Simulation summary

1. Ta5S8 (#12): rev-vdW-DF2 cell volume V 465.6 Å³, number of formula units Z 2
2. Ga3B3As4Sb2 (#156): DFT-PBEsol cell volume (12 atoms) 234.6 Å³, volume per atom 19.55 Å³
3. tricobalt tetraoxide (#227): DFT-PBEsol cell volume V 509.0 Å³, number of atoms in the cell 56
4. InB4N5 (#44): DFT-r2SCAN unit-cell volume (20 atoms) 147.3 Å³
5. MgScCu3Ag (R3m): DFT-HSE06 volume of the unit cell (hexagonal axes, Z = 3) 288.2 Å³
6. Ba3Sr3Ir3AlGa2 (Cm): DFT-HSE06 unit cell volume (24 atoms) 844.0 Å³, volume per atom 35.17 Å³
7. titanium(IV) selenide (#167): rev-vdW-DF2 cell volume V (hexagonal axes, Z = 42) 2856 Å³
8. Mg2Hf2SnO8 (C2/m): DFT-HSE06 cell volume 326.9 Å³, number of atoms in the cell 26, volume per atom 12.57 Å³
9. Pb4Si3C (P3m1): DFT-HSE06 cell volume 213.7 Å³, number of formula units Z 1
10. Ni2TiHfSi2 (#11): DFT-PBE unit cell volume 167.8 Å³, number of formula units Z 2, volume per atom 13.98 Å³
11. Bi4Te2Se (#164): r2SCAN+D4 unit cell volume (7 atoms) 271.8 Å³
12. La4B4Br5 (#12): r2SCAN+rVV10 volume of the conventional unit cell 1326 Å³, number of atoms in the cell 52, volume per atom 25.50 Å³
13. CuAl2-type dimanganese boride: vdW-DF3-opt2 volume of the unit cell (12 atoms) 104.0 Å³
14. barium manganese trioxide (#62): DFT-HSE06 cell volume V 276.0 Å³, number of formula units Z 4
15. shandite-type Tl2Ni3S2: DFT-PBE volume of the unit cell (hexagonal axes, Z = 3) 380.1 Å³
16. Ti3ON (#12): DFT-r2SCAN volume of the unit cell 223.6 Å³, number of formula units Z 4
17. AlPt3Fe2 (#65): DFT-r2SCAN conventional cell volume (24 atoms) 337.0 Å³, volume per atom 14.04 Å³
18. In5ZnCa6 (#65): DFT-r2SCAN conventional cell volume (Z = 2) 665.3 Å³
19. PbNa5H (#12): DFT-r2SCAN conventional cell volume (Z = 2) 359.1 Å³
20. Ba3GeS5 (#62): vdW-DF3-opt2 conventional cell volume 976.0 Å³, number of formula units Z 4
21. GaInY2O6 (#187): MACE-MPA-0+D3(BJ) (machine-learned potential) unit cell volume 135.1 Å³, number of atoms in the cell 10, volume per atom 13.51 Å³
22. Ag4KCsRb2Se4 (#12): DFT (LDA) unit-cell volume 661.7 Å³, number of atoms in the cell 24, volume per atom 27.57 Å³
23. AlBaSiN3 (#4): DFT-PBEsol unit cell volume (Z = 2) 151.7 Å³
24. CdHgS2 (Pna21): Stillinger-Weber (force field) cell volume 399.7 Å³, number of formula units Z 4
25. Pt2Nb3Ta5 (#38): DFT-HSE06 cell volume 347.2 Å³, number of formula units Z 2
26. Zn12Co3Ho2Si2 (#166): DFT-PBE cell volume V (hexagonal axes) 847.0 Å³, number of atoms in the cell 57
27. Nb5Ga2C3 (R-3m): DFT-PBEsol conventional cell volume (hexagonal axes) 405.1 Å³, number of atoms in the cell 30
28. Ni2PtPdGeSi (#99): r2SCAN+rVV10 conventional cell volume (6 atoms) 77.54 Å³, volume per atom 12.92 Å³
29. Fe5O8 (#216): DFT-r2SCAN volume of the unit cell (Z = 4) 576.7 Å³
30. TaSiC2 (#160): PET-MAD-S 1.6 (machine-learned potential) unit cell volume (hexagonal axes) 146.6 Å³, number of formula units Z 3, volume per atom 12.22 Å³
31. tetragonal tin(II) oxide: DFT (LDA) unit cell volume 66.63 Å³, number of atoms in the cell 4
32. RuCeAsH (#129): DFT-r2SCAN cell volume V (8 atoms) 130.8 Å³, volume per atom 16.35 Å³